First-principles data

Calculations on barium incorporated on the hafnium sublattice paired with zirconium incorporated on the hafnium sublattice in monoclinic hafnium oxide (P21/c, monoclinic) with PBE0 yield a metastable ε(-2/-1) − Ev of 1.90 eV.